compound & space group & functional & ħω_p (r²SCAN) [eV] & 300 K resistivity of 8-nm-wide square nanowires calculated with the r²SCAN functional [uOhm cm] & electrical resistivity due to phonon scattering at 77 K, calculated with Ziman's formula and the r2SCAN functional [uOhm cm] & r2SCAN Drude scattering time τ at 300 K [fs] & temperature coefficient of the phonon-limited resistivity at 300 K in r2SCAN [% per K] & electrical resistivity anisotropy ratio (max/min) \\
\hline
thorium diantimonide (ThSb2) & P4/nmm, no. 129 & r2SCAN & 4.46 & 42.4 & 4.54 & 10.8 & 0.346 & 2.39 \\